| compound | space group | system | method | remark | result |
|---|---|---|---|---|---|
| Ba2 P1 Pd6 Sn1 | No. 166 | - | r2SCAN | - | field gradient Vzz (Ba) -1.72 ×10²¹ V/m²; field gradient's asymmetry (Ba) 0.00; quadrupole coupling size (Ba) 9.81 MHz; highest NQR line (Ba) 4.91 MHz; field gradient Vzz (Sn) -21.0 ×10²¹ V/m²; field gradient's asymmetry (Sn) 0.00 |
| Br5 Cs1 Mg1 Mn1 | No. 15 | - | r2SCAN+U+rVV10 | - | mean spins with what they induce (Mn) 5 μB |
| Ba3 Mg1 O9 Pu2 | No. 164 | - | r2SCAN+U | - | energy above hull 0.0 meV/atom; density 7.69 g/cm³ |
| As15 O24 Y1 | No. 6 | - | r2SCAN | - | net magnetic moment 0.00 μB per atom |
| Bi1 Hf1 O6 Sr2 | No. 14 | - | HSE06 | - | sizes of the largest moments within atomic spheres (Bi) 0.14 μB; sizes of the largest moments within atomic spheres (O) 0.13 μB |
| Mn2 O6 Sb1 V1 | No. 14 | - | r2SCAN+U | - | bulk over shear modulus 2.24; longitudinal sound speed 7.18 km/s; transverse sound speed 3.80 km/s; mean sound speed 4.25 km/s; Debye temperature 572 K; minimum lattice thermal conductivity 1.7 W/(m K) |
| Cu1 Li1 Te1 | No. 216 | - | r2SCAN+rVV10 | - | density 5.57 g/cm³; energy above competing phases 84 meV/atom; cohesive energy 3.29 eV/atom |
| Hf3 O8 Sn1 | No. 3 | vacant hafnium site, 1a site (0, 0, 0), most favorable growth conditions for the defect | r2SCAN with HSE06 band edges | - | formation energy with Fermi level at valence band top (charge +3) 4.29 eV; formation energy with Fermi level at valence band top (charge +1) 6.50 eV; formation energy with Fermi level at valence band top (charge 0) 8.34 eV; formation energy with Fermi level at valence band top (charge -1) 10.14 eV; formation energy with Fermi level at valence band top (charge -2) 12.24 eV |
| O8 Sn1 Ti3 | No. 12 | - | B3LYP | - | static dielectric constant 15.3 |
| PtSi3P2 | P1 | holes | HSE06 with spin–orbit coupling | - | highest power factor over relaxation time (300 K) 10 ×10¹⁰ W/(m K² s); highest power factor over relaxation time (600 K) 29 ×10¹⁰ W/(m K² s); highest power factor over relaxation time (900 K) 48 ×10¹⁰ W/(m K² s) |
| a-Si25.9O59.2Na14.9 | - | - | r2SCAN+rVV10 | a learned potential made the glass; this method failed its lab check; its conductivities tend to be low | Allen-Feldman thermal conductivity at 300 K 0.812 W/(m K); thermal diffusivity at 300 K 0.427 mm²/s |
| Cr1 Mo2 Ta3 | No. 65 | - | r2SCAN | - | states at the Fermi level per eV per atom of its element (Ta 5d) 0.43; states at the Fermi level per eV per atom of its element (Mo 4d) 0.59; states at the Fermi level per eV per atom of its element (Cr 3d) 0.97 |
| Ca8Sn2Ge | C2/m | - | r2SCAN | - | resistivity times mean free path along worst axis 71.4 ×10⁻¹⁶ Ω m²; spin polarisation of current 26 % |
| BaCuAlSi2 | I-4m2 | +1.6% uniaxial strain along [001], other dimensions held | r2SCAN | - | lowest optical phonon at the zone centre (negative if imaginary) 28.45 cm⁻¹ |
| Co1 Fe1 Mn1 O12 P3 | No. 6 | - | HSE06 | - | computed band gap 2.31 eV |
| Ag(110) contact on CuInS2(101), fit 3 | - | - | r2SCAN+rVV10 with HSE06 band edges | this method failed a lab check: a barrier's change between two metals on one substrate | electron barrier 0.443 eV; hole barrier 0.746 eV |